Simulation summary

At the LDA level, CoCu3 (Pm-3m) (spins up-up-down-down) shows a maximum atom-resolved spin moment of 1.049 μB and an energy referenced to the solution from a parallel initial spin alignment of 30.69 meV per Co atom.
At the SCAN+rVV10 level, BrCsFeI2 (No. 12) shows a maximum atom-resolved spin moment of 3.421 μB.
According to HSE, Cl2OV (No. 12) (on the lattice of NbOCl2) has a maximum atom-resolved spin moment of 1.137 μB.
At the LDA+U level, CoB2PbO6 (R-3) shows a maximum atom-resolved spin moment of 2.652 μB.